{"compound": "NbPd₂Zn₃", "space_group": "P4/mmm", "method": "r2SCAN meta-GGA", "size of the Pd NMR quadrupolar coupling CQ [MHz]": 47.6, "highest-frequency Pd NQR line [MHz]": 14.3}
{"compound": "Y₈Ge₃Se₄S", "space_group": "R-3m", "method": "r2SCAN meta-GGA", "size of the S NMR quadrupolar coupling CQ [MHz]": 1.79, "highest-frequency S NQR line [MHz]": 0.896}
{"compound": "Ba₂CoIrGa₆", "space_group": "R-3m", "method": "r2SCAN meta-GGA", "size of the Co NMR quadrupolar coupling CQ [MHz]": 8.91, "highest-frequency Co NQR line [MHz]": 1.91, "electric field gradient Vzz at Ga [×10²¹ V/m²]": -15.8, "asymmetry parameter of the electric field gradient at Ga": 0.02, "size of the Ga NMR quadrupolar coupling CQ [MHz]": 65.5, "highest-frequency Ga NQR line [MHz]": 32.7}
{"compound": "ScTa2Al4", "space_group": "I4/mmm", "method": "r2SCAN meta-GGA", "size of the Ta NMR quadrupolar coupling CQ [MHz]": 2028, "highest-frequency Ta NQR line [MHz]": 435, "electric field gradient Vzz at Al [×10²¹ V/m²]": -3.45, "asymmetry parameter of the electric field gradient at Al": 0.32, "size of the Al NMR quadrupolar coupling CQ [MHz]": 12.2, "highest-frequency Al NQR line [MHz]": 3.60}